DFT results

At the PBEsol level, Al5N3As2 (Cm) shows a cell volume of 286.2 Å³, a number of atoms in the cell of 20 and a volume per atom of 14.31 Å³. According to r2SCAN+U, double perovskite TiNiLa2O6 has a cell volume of 244.0 Å³, a number of formula units Z of 2 and a volume per atom of 12.20 Å³. According to PBE+D3, Al2In3As4P (No. 160) has a cell volume (hexagonal axes) of 781.0 Å³ and a number of formula units Z of 3. According to r²SCAN, Li2Ti3Bi2Te2 (P-3m1) has a cell volume (Z = 1) of 212.8 Å³.